With Stillinger-Weber (force field), we obtain for Zn5S2Se2Te in I-4m2 a volume of the conventional unit cell of 457.3 Å³ and a number of formula units Z of 2.

Calculations on AlAu2Pd3 in Cmmm, #65 with PBEsol yield a cell volume V of 364.6 Å³ and a number of formula units Z of 4.

Calculations on MAX-phase AlTi2N with r2SCAN-L yield a unit-cell volume of 104.4 Å³ and a number of formula units Z of 2.

Calculations on Al2B2N3Sb in P-6m2, #187 with r2SCAN+rVV10 yield a volume of the unit cell of 112.9 Å³ and a number of atoms in the cell of 8.

Calculations on Rh3Pt5 in I4/mmm, #139 with PBE yield a cell volume V of 240.7 Å³ and a number of atoms in the cell of 16.

With r²SCAN, we obtain for RhAs in Pnma a volume of the unit cell (Z = 4) of 124.9 Å³.

Calculations on GaTi3B in Pm-3m, #221 with HSE06 yield a volume of the conventional unit cell (5 atoms) of 75.04 Å³.

Calculations on TiO2 in Fd-3m, #227 with SevenNet-l3i5 (machine-learned potential) yield a cell volume V (24 atoms) of 594.9 Å³ and a volume per atom of 24.79 Å³.

Calculations on Si(CN2)2 in Pn-3m with r2SCAN+D4 yield a cell volume V of 292.0 Å³ and a number of atoms in the cell of 14.

With PBE, we obtain for AlGaCu2Se4 in I-4, #82 a volume of the conventional unit cell (16 atoms) of 358.4 Å³.

With PBEsol, we obtain for SrBaSe2O8 in P-3m1, #164 a cell volume of 221.8 Å³, a number of atoms in the cell of 12 and a volume per atom of 18.48 Å³.

Calculations on Sn4Ni3Co3Te3S in Cm, #8 with r²SCAN (remark: doubtful: it relaxed to a cell whose proportions differ from the given one's by over 8%) yield a cell volume (28 atoms) of 541.8 Å³.

With r²SCAN, we obtain for W2MgN4 in Pnnm, #58 a volume of the conventional unit cell (Z = 2) of 157.1 Å³.

Calculations on PdI2O6 in Pbca, #61 with r2SCANh yield a cell volume V (36 atoms) of 544.7 Å³.

With r²SCAN, we obtain for Cu4Zr2HfSi4 in Immm, #71 a unit cell volume of 324.3 Å³ and a number of atoms in the cell of 22.

With r²SCAN, we obtain for BaRh2 in Imma a volume of the conventional unit cell of 267.6 Å³ and a number of atoms in the cell of 12.